First-principles data

[r²SCAN+rVV10, against HSE06's band edges] CsBiHgSe₃ (Cmcm, #63), Li in an interstitial position: donor depth below Ec = 0.02 eV, EA − EV = 1.68 eV, deepest defect level measured from the nearest band edge = 0.02 eV
[r2SCAN] CaMg4Ge2 (P42/mnm): unscreened Drude plasma energy = 2.96 eV, lowest principal unscreened plasma frequency = 2.61 eV, lowest plasmon frequency = 12.88 eV, percentage of solar radiation absorbed by an opaque slab = 45 %, visible light transmittance of a 10 nm film = 16 %, energy width ΔE of the hyperbolic window = 0.00 eV
[r2SCAN] FeCo (Fd-3m, #227), temperature: 600 K: frequency at 50% cumulative lattice thermal conductivity = 179 cm-1, frequency at 90% cumulative lattice thermal conductivity = 240 cm-1
[r2SCAN] SrAu6Ge3 (R3): density of states at the Fermi level = 0.41 per eV per atom
[r²SCAN+rVV10] Pb₀.₂₅₇Ge₀.₇₄₃Te (R3m, #160), random substitutional alloy: average first-neighbour Ge–Te interatomic distance = 3.07 Å, average first-neighbour Pb–Te interatomic distance = 3.21 Å
[r2SCAN] Zr₃RhIr₂Zn₃ (P-62m, #189): reflectance at a wavelength of 450 nm = 54 %, reflectance at a wavelength of 550 nm = 47 %, reflectance at a wavelength of 633 nm = 46 %, reflectance at a wavelength of 650 nm = 46 %
[r²SCAN with HSE06 band edges] orthorhombic LaRhO₃, C-for-O substitution, 4c site (0.48, 0.25, 0.6) (remark: further charges may be stable): donor level (0/+) above Ev = 1.24 eV, donor level (0/+) below Ec = 0.89 eV
[r2SCAN] LaYRh₂Ga₂ (P-3m1, #164) (remark: metallic, and in good metals electrons carry most of the heat): Pugh's ratio B/G = 6.01, longitudinal wave velocity = 3.97 km s⁻¹, transverse speed of sound = 1.47 km s⁻¹, average sound speed v_avg = 1.66 km s⁻¹, Debye temperature (ΘD) = 180 K, minimum lattice thermal conductivity κ_min = 0.51 W/mK
[r2SCAN] V4AuGaN2 (P-6m2): saturation magnetisation μ_0M_s = 0.033 T, electron spin polarisation at εF = 3 %
[r²SCAN+U] KCdPuBr₆ (P-31c, #163): Vzz(K) = -0.27 ×10²¹ V/m², EFG asymmetry parameter η at the K site = 0.35, size of the K NMR quadrupolar coupling CQ = 0.387 MHz, frequency of the uppermost K NQR line = 0.197 MHz, Vzz(Cd) = -0.32 ×10²¹ V/m², EFG asymmetry parameter η at the Cd site = 0.85
[r²SCAN with HSE06 band edges] ZnSe₂O₅ (Pbcn, #60), N-for-O substitution, 4c site (0, 0.43, 0.25): acceptor level (-/0) above Ev = 1.30 eV, acceptor level (-/0) below Ec = 3.10 eV
[r²SCAN with HSE06 band edges] Sr₃GeO₅ (P4/ncc, #130), Eu-for-Sr substitution, crystallographic site 8f, atomic coordinates (0.06, 0.94, 0.25): unpaired electron count at charge +1 = 6, unpaired electron count at charge 0 = 7
[r2SCAN] Hf on BAs(001): specific interfacial energy = -0.39 J m-2
[r²SCAN+rVV10] La2ZnS4 (Pnma), at 300 K: percentage ratio of third-order to harmonic forces under classical thermal sampling = 21, percent of heat-carrying phonon scattering due to four-phonon processes = 10, coherence contribution to lattice thermal conductivity in percent = 9
[r2SCAN] Fe₃Pt₄Ag (P4/mmm, #123): density ρ = 15.08 g/cm3, decomposition energy (negative if stable) = 64 meV/atom, cohesive energy Ec = 5.17 eV atom⁻¹, density of states at the Fermi level = 0.43 per eV per atom
[r2SCAN] CaNiSiGe2 (I4mm), (100) surface, 4.2 Å film: calculated band gap = 0.0 eV
[r2SCAN] Co₂PdSn₄ (R-3m, #166): magnetic moment per atom = 0.0 μB/atom
[r2SCAN] Sr3AgIn (Cmcm), (001) surface, 11.3 Å film: E_vac − EF = 2.9 eV
[r2SCAN] WFe₄ (I4/mmm, #139): formation enthalpy = 0.1 eV atom⁻¹
[PBEsol] monazite-type CaSeO₄, neutral Ca monovacancy, 24-site supercell (remark: doubtful): net μ_spin per cell = 2 Bohr magnetons
[r²SCAN+rVV10 with HSE06 band edges] BaYCuTe₂Se (Cmcm, #63), Mg-for-Cu substitution, growth conditions most conducive to defect formation: ΔHf (EF = E_VBM + Eg/2) = 0.53 eV
[MS-B86bl] Zn₂Si (Fm-3m, #225): atomic volume = 17 Å³ per atom
[r2SCAN] Cd₃Al₂S₅Se (R3, #146): calculated minimum vertical band gap = 2.489 eV
[r²SCAN+rVV10] amorphous Sn39Ga22Zn22Al17 oxide (remark: a learned potential made the glass): density ρ = 5.64 g/cm3